Computed values

brannerite-type cadmium metavanadate, native vanadium interstitial; r2SCAN with HSE06 band edges (remark: further charges may be stable); transition level ε(+4/+5) measured from the VBM 1.59 eV; transition level ε(+4/+5) measured down from the CBM 2.10 eV; transition level ε(+3/+4) measured from the VBM 1.98 eV; transition level ε(+3/+4) measured down from the CBM 1.71 eV; transition level ε(+2/+3) measured from the VBM 2.12 eV; transition level ε(+2/+3) measured down from the CBM 1.57 eV
BiScB2O6 (R-3, No. 148), interstitial hydrogen atom; r2SCAN with HSE06 band edges; transition level ε(-1/+1) measured from the VBM 3.17 eV; transition level ε(-1/+1) measured down from the CBM 1.96 eV
LuNi4As2 (P42/mnm), (201) surface, no spin; r2SCAN meta-GGA; work function 4.32 eV
Zr2GeO6 (P21/c); r2SCAN meta-GGA; computed band gap 4.66 eV
aluminum phosphate (AlPO4) (P21, No. 4); r2SCAN meta-GGA (remark: signs depend on the cell's orientation); electronic contribution to the Pockels coefficient r12 0.09 pm/V; electronic contribution to the Pockels coefficient r41 -0.14 pm/V; electronic contribution to the Pockels coefficient r52 -0.14 pm/V; electronic contribution to the Pockels coefficient r63 -0.14 pm/V; electronic contribution to the Pockels coefficient r43 0.08 pm/V; electronic contribution to the Pockels coefficient r61 0.09 pm/V
Ba4PoO6 (R-3c, No. 167); r2SCAN meta-GGA; formation energy ΔEcp relative to the most competing phases 8 meV per atom
Ta-Nb-Pd compound Ta5Nb4Pd (P4/mmm, No. 123), (110) facet, 9.3 Å film; HSE06 hybrid DFT (remark: doubtful: it includes the strain energy of another functional's geometry); γ_surf 2.38 J/m2
P42/mnm MgF2(110) on a P-3m1 ZrSe2(0001) substrate; r2SCAN+rVV10 with HSE06 band edges; hole barrier from MgF2 into ZrSe2 -5.25 eV; electron barrier from ZrSe2 into MgF2 3.54 eV
scandium iron silicide (Sc2FeSi2) (C2/m, No. 12); r2SCAN meta-GGA; volume dependence of the magnetic moment, ∂ln m/∂ln V 2.21; bulk modulus −V(∂P/∂V) 110 GPa
rubidium manganese chromium oxide (RbMnCr2O8) (P-1, No. 2); r2SCAN+U; total magnetic moment per atom 0.00 Bohr magnetons per atom
Mg-Zr compound Mg3Zr (P4/mmm, No. 123); DFT (PBEsol); E_f 0.01 eV atom⁻¹
cubic perovskite lead manganite; HSE06 hybrid DFT; max abs(m) in Mn atomic spheres 2.71 μB
BiSbTe3 (P21/m), holes; HSE06 + SOC; maximum PF/τ at 300 K 23 ×10¹⁰ W/(m K² s); maximum PF/τ at 600 K 37 ×10¹⁰ W/(m K² s); maximum PF/τ at 900 K 44 ×10¹⁰ W/(m K² s)
tin tantalum sulfide (SnTaS2) (P63/mmc, No. 194); r2SCAN meta-GGA; E_f -0.94 eV atom⁻¹
bismuth aluminum telluride (BiAlTe3) (P21/m, No. 11), (110) facet, 11.1 Å film; DFT-LDA; valence band maximum below the vacuum level 5.61 eV
BiCd4O10B3 (Cm, No. 8); r2SCAN shifted to the HSE06 gap + SOC; refractive index at 12° from [001] at a wavelength of 589 nm 2.01; refractive index nb at 589 nm 2.03; index of refraction at 22° to the a-axis for a wavelength of 589 nm 2.06
zinc oxide (ZnO), pair made of a silicon dopant on a zinc site and a vacant oxygen site; HSE06 hybrid DFT (remark: shallow levels aren't counted); most negative thermodynamically stable charge state 2 e
MgAg2Au9 (P4/mmm); r2SCAN meta-GGA; mean net atomic charge of Mg from Bader analysis 1.65 e; mean net atomic charge of Ag from Bader analysis 0.29 e; mean net atomic charge of Au from Bader analysis -0.25 e
potassium thallium cadmium bromide (KTl2CdBr5) (Cmc21, No. 36); r2SCAN+rVV10; hull distance 78 meV per atom; atomization energy per atom 2.75 eV atom⁻¹; calculated density 5.21 g/cc; heat of formation with spin-orbit effects included -1.110 eV atom⁻¹
Ca-Ag-Zn-In compound CaAg4ZnIn2 (R-3m, No. 166); r2SCAN meta-GGA; E_f -0.14 eV atom⁻¹
Hf-Zr-Zn compound Hf2ZrZn (P4mm, No. 99); r2SCAN meta-GGA; interband contribution to ε2 at 3 eV 13; interband contribution to ε2 at 5 eV 8.8
cobalt chromium nitride (Co3CrN4) (I-42m, No. 121); r2SCAN meta-GGA; lightness in the CIE L*a*b* color space 79; CIELAB a* (+ red, − green) -2; CIELAB b* 1; C*ab 2
Ti-Ir-Zn compound Ti3Ir2Zn (P-3m1, No. 164); r2SCAN meta-GGA; per-atom electron population of the occupied Ti(3d) states 2.9; DOS-weighted average of E − EF over occupied Ti 3d states -2.56 eV; per-atom electron population of the occupied Ir(5d) states 8.0; DOS-weighted average of E − EF over occupied Ir 5d states -3.70 eV; per-atom electron population of the occupied Zn(3d) states 9.9; DOS-weighted average of E − EF over occupied Zn 3d states -7.77 eV
Gd4ZrO4Se4 (C2/m); r2SCAN meta-GGA; splitting between the top valence band and the next same-spin band 0.00 eV